| Crystal | Symmetry | Case | Method | Remark | Result |
|---|---|---|---|---|---|
| orthorhombic Ag1 Bi1 Ca2 S4 | #42 | S vacancy, 8d site (0.24, 0, 0.71), growth conditions most favorable to the defect | r2SCAN with HSE06 band edges | further charges may be stable | formation energy with Fermi level at valence band top (charge +2) 0.59 eV; formation energy with Fermi level at valence band top (charge +1) 1.20 eV; formation energy with Fermi level at valence band top (charge 0) 1.75 eV |
| rhombohedral AgTaO3 (silver tantalate) | #167 | O vacancy, atomic chemical potentials pinned by the products of host decomposition | r2SCAN with HSE06 band edges | further charges may be stable | formation energy with Fermi level at valence band top (charge +2) -0.97 eV; formation energy with Fermi level at valence band top (charge +1) 1.91 eV; formation energy with Fermi level at valence band top (charge 0) 4.55 eV |
| tetragonal Al1 Ba1 F1 O4 Sr2 | #140 | Al vacancy, optimal growth conditions for forming the defect | r2SCAN with HSE06 band edges | - | formation energy with Fermi level at valence band top (charge +3) 0.91 eV; formation energy with Fermi level at valence band top (charge +2) 1.31 eV; formation energy with Fermi level at valence band top (charge +1) 2.36 eV; formation energy with Fermi level at valence band top (charge 0) 3.73 eV; formation energy with Fermi level at valence band top (charge -1) 5.40 eV; formation energy with Fermi level at valence band top (charge -2) 7.12 eV |